the Bethe-Salpeter equation for an X-ray absorption spectrum (on r2SCAN's bands) run on (OF2)(SF6) [P-1] finished: BSE absorption cross-section at the first O K-edge peak = 10.33 Mb